DFT results

Q: What does HSE give for ZrOSCl6 in P21/c?
A: The computed band gap is 4.5 eV.

Q: What does HSE06+SOC give for hole transport in YCu4In in No. 216?
A: The thermopower S with 1e+18 carriers/cm³ at 600 K is 13 μV/K, the thermopower S with 1e+19 carriers/cm³ at 600 K is 22 μV/K, the thermopower S with 1e+20 carriers/cm³ at 600 K is 96 μV/K and the thermopower S with 1e+21 carriers/cm³ at 600 K is 138 μV/K.